Simulation summary

CuAmOS (P4/nmm) | r2SCAN | energy above hull 2 meV/atom | cohesive energy 4.91 eV/atom | states at Fermi level 0.41 per eV per atom | unenhanced Sommerfeld coefficient 3.92 mJ/(mol K²) | density 9.29 g/cm³ | formation energy with spin-orbit coupling -1.959 eV/atom
Cu3RuO6 (R-3) | r2SCAN | energy above hull 79 meV/atom | cohesive energy 4.26 eV/atom | states at Fermi level 0.29 per eV per atom | unenhanced Sommerfeld coefficient 6.9 mJ/(mol K²) | density 6.40 g/cm³
NiGaSb (R-3m) | PBEsol+DMFT | electronic heat capacity coefficient γ 3.288 mJ/(mol K²)
Ag8TeSe2 (Cm) | r2SCAN | energy above hull 60 meV/atom | cohesive energy 2.79 eV/atom | states at Fermi level 0.08 per eV per atom | unenhanced Sommerfeld coefficient 2.1 mJ/(mol K²) | density 8.27 g/cm³ | formation energy with spin-orbit coupling -0.037 eV/atom
Nd2Ni12P7 (P-6) | r2SCAN | energy above hull 24 meV/atom | states at Fermi level 0.45 per eV per atom | unenhanced Sommerfeld coefficient 22.1 mJ/(mol K²) | density 7.61 g/cm³
amorphous tantalum silicon oxide (Ta0.76Si0.24O2.38) | r2SCAN+rVV10 (remark: a learned potential made the glass) | vibrational entropy at 300 K 2.29 k_B per atom | zero-point energy 78.8 meV/atom
Ni3Sn4 with Cu on 4 of 9 Ni sites and Zn on 1 of 12 Sn sites | r2SCAN | volume change on forming from the elements -8.89 % | heat of formation -0.1367 eV/atom | energy above competing phases 0.0257 eV/atom
Zr3Au2Al4 (C2/m) | r2SCAN | energy above hull 50 meV/atom | cohesive energy 4.89 eV/atom | states at Fermi level 0.45 per eV per atom | unenhanced Sommerfeld coefficient 9.63 mJ/(mol K²) | density 7.82 g/cm³ | formation energy with spin-orbit coupling -0.656 eV/atom